Simulation summary

| formula | symmetry | case | method | remark | result |
|---|---|---|---|---|---|
| Tc5Si3 | I4/mcm, tetragonal | - | r2SCAN | - | pressure coefficient of the highest-frequency mode 3.6 cm-1/GPa; Grüneisen parameter of the highest-frequency mode 1.87; minimum mode Grüneisen parameter γ_min (ω ≥ 50 cm-1) 1.4; K0 280 GPa |
| A-type La2O3 | - | pair made of Sr substituting for La and a H interstitial | r2SCAN | - | (0/-2) charge transition level above the VBM 2.73 eV |
| NbCoNiIn | F-43m, cubic | - | r2SCAN | metallic, and in good metals electrons carry most of the heat | K/μ 2.30; speed of sound (longitudinal) 5.41 km/s; transverse elastic wave velocity vt 2.84 km/s; average sound velocity 3.17 km/s; θD 386 K; glass limit of κ_lat 1.0 W m-1 K-1 |
| Zr5Ru19P12 | P-62m, hexagonal | - | r2SCAN | metallic, and in good metals electrons carry most of the heat | K/μ 2.68; speed of sound (longitudinal) 6.49 km/s; transverse elastic wave velocity vt 3.24 km/s; average sound velocity 3.63 km/s; θD 446 K; glass limit of κ_lat 1.2 W m-1 K-1 |
| I-4 Ni3P(100) on a Fm-3m MgO(100) substrate, lattice match 2 | - | - | r2SCAN+rVV10 | - | shortest interatomic distance across the interface 2.06 Å; interface dipole (ID) 1.84 eV |
| SrNiSi2 | R-3m, rhombohedral | - | HSE06 | - | density of states within about 0.2 eV of the Fermi energy 0.249 states/eV per atom; avg. Fermi velocity vF 7.565 10⁵ m/s; shear modulus (VRH average) 50.42 GPa; VRH-averaged elastic modulus E 126.3 GPa; stiffness matrix element C11 192.6 GPa; stiffness matrix element C12 73.39 GPa |
| Tl3Bi2MnSe6 | C2/m, monoclinic | - | r2SCAN+rVV10 | - | Mn-projected spin moment magnitude from a calculation with spin-orbit coupling 4.15 μB; total spin magnetic moment with spin-orbit coupling 4.13 μB per formula unit |
| Na2Zn2O3 | P43212 | - | r2SCAN | - | elastic tensor component C11 130 GPa; elastic tensor component C12 64.2 GPa; elastic tensor component C13 69.0 GPa; elastic tensor component C33 119 GPa; elastic tensor component C44 38.3 GPa; elastic tensor component C66 30.3 GPa |
| SrCuAs | P63/mmc, hexagonal | - | HSE06 + spin-orbit coupling | - | intrinsic σ/τ at 300 K 0.00025 ×10¹⁸ per Ω m s; intrinsic σ/τ at 600 K 0.070 ×10¹⁸ per Ω m s; intrinsic σ/τ at 900 K 0.61 ×10¹⁸ per Ω m s |
| ZrCuAl | P63/mmc | - | MACE-MPA-0 (machine-learned potential) | - | V/N 16.8 A^3/atom |
| CaAc2Ge2 | P4/mbm | - | r2SCAN+rVV10 | - | shear modulus of elasticity 41 GPa; modulus of elasticity in tension 97 GPa |
| thermessaite (K2Al(SO4)F3) | - | - | HSE06 | - | calculated bandgap 7.96 eV |